Calculations on AuAsOSe in P21, No. 4 with DFT (r2SCAN) yield a computed least direct gap of 2.09 eV and a computed band gap with spin-orbit coupling of 1.87 eV.